Q: What does r²SCAN give for the (110) facet of Sr (strontium) (Fm3̄m)?
A: The E_surf is 0.44 J m⁻².

Q: What does r2SCAN+rVV10 shifted to the HSE06 gap give for Cl₈K₂Pb (C2/m)?
A: The static index of refraction (electronic only) is 1.77, the electronic part of the relative permittivity (ε_el) is 3.12, the refractive index at 589 nm is 1.84, the birefringence in the long-wavelength limit is 0.254, the birefringence Δn at 589 nm is 0.322 and the ν_d is 10.

Q: What does HSE06 give for OsPtSb₂Ti₂ (I4̄2d)?
A: The calculated lowest direct bandgap is 1.61 eV, the calculated E_g (with SOC) is 1.50 eV and the calculated direct gap E_g,dir with spin-orbit coupling included is 1.50 eV.

Task: estimate the r2SCAN with spin–orbit coupling result for Fr2PbF8 (C2/m).
Answer: valence-band spin splitting Δ_v 0.00 meV, valence-band spin-splitting constant 0.00 eV Å, conduction band spin-splitting energy 0.00 meV and spin-splitting parameter α of the conduction band 0.00 eV Å